Calculated properties

crystal & space group & theory & result \\
\hline
cubic NbZr3C4 & #221 & PET-OMAD-S (machine-learned potential) & unit-cell volume 97.77 Å³; number of atoms in the cell 8; volume per atom 12.22 Å³ \\
cubic AgI & #225 & SCAN & unit-cell volume 225.5 Å³; number of formula units Z 4 \\